Simulation summary

Crystal; Space group; Theory; Result
LiY7Ni7TiF40; P1; r²SCAN+U; "volume of the unit cell 778.4 Å³; number of atoms in the cell 56"
A15 Nb3Pb; Pm-3n; r2SCAN meta-GGA; "cell volume 153.3 Å³; number of atoms in the cell 8"
CsCuAu2S2; C2/m; r²SCAN+rVV10; "conventional cell volume 326.6 Å³; number of formula units Z 2"
Li2SrNb2O7; I4/mmm; SCAN; unit cell volume (24 atoms) 287.5 Å³
FeW3; Fm-3m; MACE-MPA-0 (machine-learned potential); unit-cell volume (Z = 4) 240.2 Å³
BiGeSe4; P2_1/c; r²SCAN+rVV10; "unit cell volume 709.9 Å³; number of formula units Z 4"
KSbS2; P-3m1; r2SCAN meta-GGA; "conventional cell volume (Z = 1) 105.3 Å³; volume per atom 26.32 Å³"
V; Im-3m; DFT (PBEsol); volume of the unit cell (2 atoms) 25.91 Å³
Zr3C2; P4/mbm; MACE-MPA-0 (machine-learned potential); "conventional cell volume 136.2 Å³; number of formula units Z 2; volume per atom 13.62 Å³"
LaVP2; Cmm2; r²SCAN+rVV10; unit cell volume (160 atoms) 3301 Å³
Y3Ga3V2O12; C2/c; r²SCAN+U; "volume of the unit cell (Z = 8) 1878 Å³; volume per atom 11.74 Å³"
RuSn4; P3_121; HSE06 hybrid DFT; "unit cell volume (15 atoms) 341.5 Å³; volume per atom 22.77 Å³"
Hf6Ga2Si; P4/mmm; MACE-MPA-0 (machine-learned potential); "unit cell volume 191.3 Å³; number of atoms in the cell 9"
LaZrBi; P4/nmm; HSE06 hybrid DFT; "conventional cell volume 175.3 Å³; number of atoms in the cell 6"
TiO2(B); C2/m; Buckingham (force field); conventional cell volume (24 atoms) 286.5 Å³
In3GaP3As; Cm; PET-MAD-S 1.6 (machine-learned potential); "unit cell volume 398.5 Å³; number of formula units Z 2"
YScIn2N4; Pmm2; PET-OMat-S+D3(BJ) (machine-learned potential); unit cell volume (Z = 1) 102.1 Å³
SiGe; P63/mmc; DFT-LDA; "volume of the conventional unit cell 69.98 Å³; number of formula units Z 2"
Zr4GaC2; Cmcm; r²SCAN+rVV10; "cell volume V 458.6 Å³; number of atoms in the cell 28"
ordered MgSe0.5S0.5; P-4m2; r2SCAN meta-GGA; "conventional cell volume 97.68 Å³; number of atoms in the cell 4"
LiNiO2; Imma; DFT (PBEsol); "unit-cell volume 255.8 Å³; number of formula units Z 8"
YAgTe2; P-3m1; SCAN; volume of the conventional unit cell (Z = 1) 113.9 Å³
YSc5N6; P-3m1; r²SCAN+SOC; "volume of the conventional unit cell 142.9 Å³; number of formula units Z 1; volume per atom 11.91 Å³"
Cd3Be2Te5; R3m; SevenNet-l3i5 (machine-learned potential); "unit-cell volume (hexagonal axes, 30 atoms) 928.7 Å³; volume per atom 30.96 Å³"